| Formula | Symmetry | Case | Functional | Vacuum work function [eV] |
|---|---|---|---|---|
| Cr<sub>2</sub>GeS<sub>4</sub> | Fd-3m | (110) facet, S termination above Cr | DFT (r2SCAN) | 5.10 |